Simulation summary

At the r2SCAN+U level, LiNiPtO4 (Imma, orthorhombic) shows an avg. Bader charge (Li) of 0.91 e, an avg. Bader charge (Ni) of 1.44 e, an avg. Bader charge (Pt) of 1.63 e and an avg. Bader charge (O) of -0.99 e.
At the HSE06 + spin-orbit coupling level, electron carriers in BaAs2O6 (P-31m, trigonal) shows a Seebeck coefficient at 900 K and a carrier concentration of 1e+18 cm⁻³ of -540 μV K⁻¹, a Seebeck coefficient at 900 K and a carrier concentration of 1e+19 cm⁻³ of -344 μV K⁻¹ and a Seebeck coefficient at 900 K and a carrier concentration of 1e+20 cm⁻³ of -162 μV K⁻¹.
According to r2SCAN, the (10-11) surface plane of Zr2SnC MAX phase (P63/mmc, hexagonal) (Sn-terminated, with Zr and C beneath) has a WF of 3.85 eV.
According to optB86b-vdW, CaAuBi (P63mc, hexagonal) (+1.5% biaxial strain in the (0001) plane) has an electronic DOS in a window of about ±0.2 eV centered on the Fermi energy of 0.161 states/eV per atom, a ΔE vs. the undeformed cell of 4.801 meV per atom and an average of the two in-plane principal stresses (tension taken as positive) of 1.929 GPa.
At the HSE06 level, the (12-1) surface of Y2Si2O7 (P21/m) (ending in 2 O over 2 O and O, from the bulk band edges) shows a VBM depth below vacuum of 8.89 eV.
At the HSE06 level, NaTlUS3 (P21/m) shows a calculated bandgap energy of 1.95 eV.
According to r2SCAN, KNaReH9 (Pnma, orthorhombic) has a bulk/shear modulus ratio of 1.72, a longitudinal sound velocity of 3.47 km/s, a v_t of 1.98 km/s, a Debye-averaged speed of sound of 2.20 km/s, a T_Debye of 302 K and a lower limit of lattice thermal conductivity of 0.87 W m⁻¹ K⁻¹.
According to r2SCAN+rVV10, Ga2BiSb (I-42d, tetragonal) has a ratio of absorption cross-section to particle volume for a small sphere suspended in water at wavelengths of 400 to 700 nm of 9.6 μm²/μm³ and a ratio of absorption cross-section to particle volume for a small sphere suspended in water at wavelengths of 700 to 1350 nm of 2.6 μm²/μm³.
At the r2SCAN level, Pt2Cu2Au (Cmmm, orthorhombic) shows an unscreened Drude plasma energy of 6.52 eV, a minimum principal-axis bare plasma energy ħω_p,min of 5.19 eV, a plasmonic quality factor −ε_1/ε_2 at 633 nm of 0.77, a solar absorptivity of the opaque material of 28 %, a VLT (10 nm film) of 24 % and a spectral width of the indefinite-permittivity range of 0.00 eV.
At the r2SCAN level, Y2Co3Ga (P63/mmc, hexagonal) shows a Drude plasma energy ħΩ_p of 2.26 eV, a root-mean-square Fermi velocity of 2.67 ×10⁵ m/s, a ρλ of 32.4 ×10⁻¹⁶ Ω m², a minimum plasma frequency of 1.63 eV, a maximum plasma frequency of 3.16 eV and a ρλ product along the best axis of 19.2 ×10⁻¹⁶ Ω m².
According to r2SCAN shifted to the HSE06 gap, BaSbF6 (C2/m, monoclinic) has a calculated energy difference ΔE (absorption onset minus band gap) of 0.00 eV, a direct-transition absorption onset at α = 10 × 10⁴ cm⁻¹ of 1.67 eV and an α_dir(589 nm) of 0.00 per μm.
At the r2SCAN level, BiIn2RuO8 (Cmmm) shows a ΔE_hull of 42 meV per atom, an E_coh of 4.34 eV per atom, a density of 7.33 g/cm³ and a formation energy per atom including spin-orbit coupling of -1.288 eV per atom.
Experiment gives CdSiP2 (chalcopyrite, I-42d) a bulk modulus of 97 GPa. According to r2SCAN, CdSiP2 (Pna21) has a bulk modulus B of 82 GPa.
According to PBEsol, SrPt3B (P4mm, tetragonal) has an atomic volume of 16.2 Å3/atom.
According to r2SCAN, the (20-23) surface plane of InTi3N2 (P63/mmc, hexagonal) has a surface formation energy of 1.71 J/m^2.
At the r2SCAN+rVV10 shifted to the HSE06 gap level, Cs2MnAuSe4 (Amm2, orthorhombic) shows a calculated energy difference ΔE (absorption onset minus band gap) of 0.55 eV, a direct-transition absorption onset at α = 10 × 10⁴ cm⁻¹ of 2.58 eV, an α_dir(589 nm) of 0.21 per μm and a maximum theoretical PV efficiency for a 0.5-micrometer-thick absorber (direct absorption only) of 14.0 %.